First-principles data

| Formula | Space group | Method | Mean atomic volume [Å3/atom] |
|---|---|---|---|
| orthorhombic Sc3IrO7 | #20 | r2SCAN+rVV10 | 11.1 |